Ag5SiO4 in Pnnm, (1 0 0) surface plane, outermost layer 2 Ag, subsurface Ag2O, from the bulk band edges by HSE06 → VBM depth below vacuum 6.0 eV
CaYAuTe3 in P21/m, (1 0 0) surface plane, outermost layer Te, subsurface Au, from the bulk band edges by r2SCAN+rVV10 → VBM depth below vacuum 5.5 eV
SrLaBi2S6 in P21/c, (0 0 1) surface plane, outermost layer Bi (out of BiS), subsurface S, S (out of BiS) and Sr, from the bulk band edges by r2SCAN+rVV10 → VBM depth below vacuum 4.2 eV
Sr2Nb2O7 in C2/m, (110) surface, 11.2 Å film by r²SCAN → VBM depth below vacuum 6.4 eV
In4Sn3O12 in P1, (0 1 -1) surface plane, outermost layer O, subsurface O, 2 O and O, from the bulk band edges by HSE06 → VBM depth below vacuum 7.9 eV
PbSnSe2 in R-3m, (11-20) surface plane, 4.3 Å thick by optB88-vdW → VBM depth below vacuum 4.8 eV
SrCuPS4 in I-4, (112) surface, ending in S over 2 S, from the bulk band edges by HSE06 → VBM depth below vacuum 5.9 eV
LaInOSe2 in P4/nmm, (1 0 0) surface plane, 6.1 Å thick by LDA → VBM depth below vacuum 4.4 eV
BaCF in C2/m, (0 1 0) surface plane, 8.7 Å thick by r2SCAN+rVV10 → VBM depth below vacuum 4.2 eV
C4H8CuN4O8 in C2/c, (1 1 -1) surface plane, outermost layer O (out of HO3), subsurface N, H, O, HO2 (out of HO3) and H, from the bulk band edges by r2SCAN+rVV10 → VBM depth below vacuum 6.8 eV
MgCd2Se3 in Imm2, (010) surface by r²SCAN → VBM depth below vacuum 6.3 eV
Ca3Si8P14 in P21/c, (100) surface, ending in P over P, P and 2 Si, from the bulk band edges by r²SCAN → VBM depth below vacuum 5.2 eV
SrWN3 in C2/m, (111) surface by r²SCAN → VBM depth below vacuum 4.2 eV
AgCuGa2Se4 in I-4, (110) surface, ending in Se over CuGa, from the bulk band edges by r²SCAN → VBM depth below vacuum 5.3 eV
Ba3CaRu2O9 in P-3m1, (01-11) surface plane, outermost layer Ba2O (out of Ba3O), subsurface O, from the bulk band edges by HSE06 → VBM depth below vacuum 4.0 eV
Rb2MoS4 in Pnma, (1 0 1) surface plane, outermost layer 2 S, subsurface Rb, from the bulk band edges by r2SCAN+rVV10 → VBM depth below vacuum 5.6 eV
MgZnS2 in Pmc21, (0 1 0) surface plane, outermost layer ZnS, subsurface MgS, from the bulk band edges by HSE06 → VBM depth below vacuum 7.4 eV
Ba(NO3)Cl in Pnma, (0 0 1) surface plane, outermost layer O, subsurface N, from the bulk band edges by HSE06 → VBM depth below vacuum 7.8 eV
C10H8CoN6O4S2 in P-1, (1 1 1) surface plane, outermost layer H (out of CHN), subsurface H and C, from the bulk band edges by r2SCAN+rVV10 → VBM depth below vacuum 5.2 eV
AgGaSeS in Cc, (1 1 0) surface plane, outermost layer S, subsurface Ga, from the bulk band edges by HSE06 → VBM depth below vacuum 6.5 eV
Fr2Te3 in Cmc21, (1 1 0) surface plane, 13.9 Å thick by HSE12 → VBM depth below vacuum 4.5 eV
ZnGa4As4S in R3m, (11-20) surface, ending in ZnGa4As4S over ZnGa4As4S, from the bulk band edges by HSE06 → VBM depth below vacuum 5.2 eV
monoclinic TbO(OH), (1 0 0) surface plane, outermost layer H, subsurface 2 O, from the bulk band edges by HSE06 (remark: 4f levels left out) → VBM depth below vacuum 6.0 eV
Cd3Se2S in Cc, (0 1 0) surface plane, outermost layer Cd2Se2, subsurface Cd2SeS, from the bulk band edges by HSE06 → VBM depth below vacuum 6.4 eV